{"compound": "Ba5MgBi2Sb2", "space_group": "Cm, No. 8", "method": "HSE06", "unit-cell volume [Å³]": 877.4, "number of formula units Z": 2}
{"compound": "potassium tetrafluoroferrate(III)", "space_group": "Pnma, No. 62", "method": "r²SCAN+U", "unit-cell volume (Z = 8) [Å³]": 723.8}
{"compound": "Ga2Al2NP3", "space_group": "Pm, No. 6", "method": "PET-OMAD-S (machine-learned potential)", "unit-cell volume [Å³]": 142.2, "number of formula units Z": 1}
{"compound": "Ca2Sn3GeP4", "space_group": "R-3m, No. 166", "method": "r2SCAN", "unit-cell volume (hexagonal axes) [Å³]": 1426, "number of formula units Z": 6, "volume per atom [Å³]": 23.76}
{"compound": "FeNi3P2", "space_group": "C2/c, No. 15", "method": "PBEsol", "remark": "doubtful: it relaxed to a cell whose proportions differ from the given one's by over 8%", "unit-cell volume (24 atoms) [Å³]": 263.5}
{"compound": "MgHgSe2", "space_group": "P3m1", "method": "SOGGA11", "unit-cell volume [Å³]": 240.4, "number of atoms in the cell": 8}
{"compound": "Ba2MoWO8", "space_group": "I-4", "method": "r2SCAN", "unit-cell volume [Å³]": 403.3, "number of formula units Z": 2}
{"compound": "In3GaAl2Sb6", "space_group": "Cm, No. 8", "method": "PBEsol", "unit-cell volume [Å³]": 762.7, "number of formula units Z": 2}
{"compound": "In4PAs2Sb", "space_group": "P3m1", "method": "MACE-MPA-0+D3(BJ) (machine-learned potential)", "unit-cell volume (8 atoms) [Å³]": 235.0, "volume per atom [Å³]": 29.38}
{"compound": "Sn3TeS3Se2", "space_group": "Cm, No. 8", "method": "LDA", "unit-cell volume [Å³]": 435.4, "number of formula units Z": 2}
{"compound": "lanthanum lutetium oxide", "space_group": "P-3m1, No. 164", "method": "PBEsol", "unit-cell volume [Å³]": 142.5, "number of atoms in the cell": 10}
{"compound": "FeCoAl2", "space_group": "P4/mmm", "method": "SevenNet-0 (machine-learned potential)", "unit-cell volume (4 atoms) [Å³]": 46.83, "volume per atom [Å³]": 11.71}
{"compound": "Pd2AsSe3", "space_group": "C2/m", "method": "r2SCAN", "unit-cell volume (Z = 4) [Å³]": 476.4}
{"compound": "ScNbGa", "space_group": "P4/nmm, No. 129", "method": "r²SCAN+D3(BJ)", "unit-cell volume [Å³]": 114.0, "number of atoms in the cell": 6}
{"compound": "Ca2IrPtGe4", "space_group": "Amm2, No. 38", "method": "r2SCAN", "unit-cell volume (16 atoms) [Å³]": 308.6}
{"compound": "zinc-blende SiGe", "space_group": "F-43m, No. 216", "method": "AM05", "unit-cell volume (8 atoms) [Å³]": 172.1, "volume per atom [Å³]": 21.51}
{"compound": "Hf2NbAlC4", "space_group": "Pmmm, No. 47", "method": "r2SCAN", "unit-cell volume (8 atoms) [Å³]": 92.60, "volume per atom [Å³]": 11.57}
{"compound": "Ba2La2InGa3Al4", "space_group": "I4mm, No. 107", "method": "r2SCAN", "unit-cell volume (24 atoms) [Å³]": 658.1, "volume per atom [Å³]": 27.42}
{"compound": "heazlewoodite (trinickel disulfide)", "method": "r²SCANh", "unit-cell volume (hexagonal axes) [Å³]": 194.8, "number of formula units Z": 3}
{"compound": "SrAgPt2Sn", "space_group": "I-4m2, No. 119", "method": "PET-MAD-S 1.6 (machine-learned potential)", "unit-cell volume [Å³]": 223.0, "number of atoms in the cell": 10, "volume per atom [Å³]": 22.30}
{"compound": "TaNbWC3", "space_group": "I4mm, No. 107", "method": "PET-MAD-S 1.6 (machine-learned potential)", "unit-cell volume (12 atoms) [Å³]": 131.0}
{"compound": "Mn3Ni8BeAl4", "space_group": "P4/mmm, No. 123", "method": "r2SCAN", "unit-cell volume (Z = 1) [Å³]": 185.4}
{"compound": "InGaAl2Sb4", "space_group": "Pmm2, No. 25", "method": "PBEsol", "unit-cell volume [Å³]": 242.0, "number of formula units Z": 1}
{"compound": "K2AuAl3Te6", "space_group": "Ibam, No. 72", "method": "r2SCAN", "unit-cell volume [Å³]": 1556, "number of atoms in the cell": 48, "volume per atom [Å³]": 32.41}
{"compound": "Ga5Al3F22", "space_group": "P1", "method": "r²SCAN+rVV10", "unit-cell volume [Å³]": 347.4, "number of atoms in the cell": 30}
{"compound": "PbFCl-type ErOCl", "method": "r2SCAN", "remark": "doubtful: the cell isn't fully relaxed", "unit-cell volume [Å³]": 99.20, "number of atoms in the cell": 6, "volume per atom [Å³]": 16.53}
{"compound": "MnPt3Pd", "space_group": "Imm2, No. 44", "method": "PBEsol", "remark": "not the ground state", "unit-cell volume [Å³]": 145.9, "number of atoms in the cell": 10}
{"compound": "Ti2Cu3Ni", "space_group": "Cmmm, No. 65", "method": "PBEsol", "unit-cell volume (Z = 2) [Å³]": 152.4, "volume per atom [Å³]": 12.70}
{"compound": "Ba2LaAcO4Cl2", "space_group": "Amm2, No. 38", "method": "MACE-MPA-0 (machine-learned potential)", "unit-cell volume [Å³]": 487.9, "number of formula units Z": 2}
{"compound": "RuNb2N3", "space_group": "I4/mmm, No. 139", "method": "PBE", "unit-cell volume [Å³]": 128.3, "number of formula units Z": 2}
{"compound": "Na4TlI5", "space_group": "Immm, No. 71", "method": "PET-MAD-S 1.6+D3(BJ) (machine-learned potential)", "unit-cell volume (Z = 2) [Å³]": 685.2}
{"compound": "LaAsO3", "space_group": "P21/m", "method": "PBE", "unit-cell volume (10 atoms) [Å³]": 145.0}